{"formula": "YCuAg", "sg": "Cmcm", "xc": "PET-OMat-S (machine-learned potential)", "unit cell volume [Å³]": 239.7, "number of atoms in the cell": 12, "volume per atom [Å³]": 19.97}
{"formula": "PdAl3", "sg": "P2_1/m", "xc": "r²SCAN", "unit cell volume (Z = 2) [Å³]": 125.0}
{"formula": "ordered In0.25Ga0.75P0.5As0.5", "sg": "P3m1", "xc": "vdW-DF2", "unit cell volume (8 atoms) [Å³]": 205.6}
{"formula": "Pb4Sn3Se7", "sg": "R-3m", "xc": "r²SCAN", "unit cell volume (hexagonal axes, Z = 3) [Å³]": 1190}
{"formula": "Nb2Si3C5", "sg": "P3m1", "xc": "MACE-MPA-0 (machine-learned potential)", "unit cell volume (Z = 1) [Å³]": 119.7, "volume per atom [Å³]": 11.97}
{"formula": "Ba(N3)2", "sg": "P2_1/m", "xc": "HSEsol", "unit cell volume [Å³]": 220.4, "number of atoms in the cell": 14}
{"formula": "Be4PaN4", "sg": "I4_1/amd", "xc": "r²SCAN", "unit cell volume (Z = 4) [Å³]": 334.1, "volume per atom [Å³]": 9.280}
{"formula": "Zn3GaAlS6", "sg": "R3m", "xc": "HISS", "unit cell volume (hexagonal axes) [Å³]": 634.6, "number of formula units Z": 3}